orthorhombic HgZn3S4 [Cmmm] by PBEsol -> unit cell volume 273.6 Å³, number of atoms in the cell 16
L12 HfPt3 [Pm-3m] by vdW-DF2 -> unit cell volume (Z = 1) 71.36 Å³
monoclinic SnCd2Rb2Te4 [C2/m] by PET-MAD-S 1.6 (machine-learned potential) -> unit cell volume 660.0 Å³, number of atoms in the cell 18
rhombohedral RhRbSe2 [R-3m] by r2SCAN -> unit cell volume (hexagonal axes) 289.4 Å³, number of formula units Z 3
orthorhombic CH4N2O [Pnma] by r2SCAN+D3(BJ) (remark: doubtful: two programs disagree under rVV10) -> unit cell volume (Z = 4) 253.4 Å³
cubic Al3InSb4 [P-43m] by HSE06+D3 -> unit cell volume 234.8 Å³, number of formula units Z 1
Ba8AgTa7O16N8 [P4mm] by r2SCAN -> unit cell volume (Z = 1) 566.0 Å³
trigonal RhAgRb2Cl6 [P-3m1] by r2SCAN+rVV10 -> unit cell volume (10 atoms) 266.5 Å³